DFT results

crystal	space group	theory	result
AgAu<sub>2</sub>Ga<sub>2</sub>Sc	P-3m1, trigonal	r2SCAN	elastic constant C<sub>11</sub> 192 GPa; elastic constant C<sub>12</sub> 110 GPa; elastic constant C<sub>13</sub> 71.3 GPa; elastic constant C<sub>33</sub> 112 GPa; elastic constant C<sub>44</sub> 23.2 GPa; elastic constant C<sub>14</sub> 5.8 GPa
C20H15Br2NO	P-1	r2SCAN+rVV10	E<sub>form</sub> -0.01 eV/atom